Computed values

We ran DFT (r2SCAN) on Al5 Rh4 Ru1 (P4/mmm) and found that its Ru-4d N(EF) per eV per Ru atom is 0.59, its Rh-4d N(EF) per eV per Rh atom is 0.26 and its Al-3p N(EF) per eV per Al atom is 0.093.